DFT results

BaCl₆Cs₂Sr [P4/m] by DFT (PBEsol) → unit cell volume 363.9 Å³, number of formula units Z 1
La4Cu4O4SeS3 [P4mm] by DFT (r2SCAN) → unit cell volume (16 atoms) 275.5 Å³, volume per atom 17.22 Å³
Ag₅I₂N [R3̄m] by DFT (PBE) → unit cell volume (hexagonal axes) 568.3 Å³, number of atoms in the cell 24, volume per atom 23.68 Å³
LaPt₂Sc [Amm2] by DFT (PBEsol) → unit cell volume (Z = 2) 170.4 Å³
ordered Ge₀.₂₅Si₀.₇₅ [P3m1] by GFN1-xTB (tight binding) → unit cell volume (4 atoms) 90.23 Å³
Cu2WO4 [Fmm2] by r2SCANh → unit cell volume (Z = 4) 366.8 Å³
C₃Ta₂W [P6₃/mmc] by DFT (r2SCAN) → unit cell volume 129.7 Å³, number of formula units Z 2
elemental sulfur (S) [P3₁21] by PET-OMAD-S+D3(BJ) (machine-learned potential) (remark: doubtful: it relaxed to a cell whose proportions differ from the given one's by over 8%) → unit cell volume (3 atoms) 60.91 Å³, volume per atom 20.30 Å³
AgBr₁₂Ta₂ [P1̄] by r2SCAN+D3(BJ) → unit cell volume (15 atoms) 447.7 Å³
sodium metaantimonite (NaSbO₂) [R3̄m] by DFT (PBEsol) → unit cell volume (hexagonal axes, Z = 3) 170.0 Å³
In4Sb [P-3m1] by TM → unit cell volume 126.9 Å³, number of formula units Z 1
2H-chromium disulfide [P6₃/mmc] by r2SCAN+D3(BJ) → unit cell volume 97.51 Å³, number of atoms in the cell 6
F₆HfTl₂ [P3̄m1] by DFT (r2SCAN) → unit cell volume (Z = 1) 155.0 Å³
AsGa₃P₄Sb₂ [R3m] by DFT (PBEsol) → unit cell volume (hexagonal axes, Z = 3) 706.4 Å³
As₃BiTi₂ [Fmm2] by PET-MAD-S 1.6 (machine-learned potential) → unit cell volume 457.2 Å³, number of atoms in the cell 24
CaLa₂Y₂ [P4/mbm] by DFT (r2SCAN) → unit cell volume (10 atoms) 368.7 Å³, volume per atom 36.87 Å³
CdZn3O4 [Cm] by SevenNet-l3i5 (machine-learned potential) → unit cell volume 431.4 Å³, number of atoms in the cell 32, volume per atom 13.48 Å³
Pd3Ni7 [C2/m] by DFT (r2SCAN) → unit cell volume (20 atoms) 240.0 Å³
BaF₄Pb [P4/nmm] by PBE+D3(BJ) → unit cell volume 213.7 Å³, number of atoms in the cell 12
NbRuTa₂ [P4/mmm] by DFT (r2SCAN) → unit cell volume 66.59 Å³, number of atoms in the cell 4, volume per atom 16.65 Å³
NiSi₈Ti₇ [Pm] by SevenNet-l3i5 (machine-learned potential) → unit cell volume (Z = 1) 233.5 Å³, volume per atom 14.59 Å³
CoPd7Ga4 [Pm] by DFT (r2SCAN) → unit cell volume 172.1 Å³, number of atoms in the cell 12, volume per atom 14.34 Å³
rock-salt barium monotelluride [Fm3̄m] by DFT (LDA) → unit cell volume 325.7 Å³, number of formula units Z 4
Cu₄₇FeSn₁₆ [Cm] by DFT (r2SCAN) → unit cell volume (128 atoms) 1801 Å³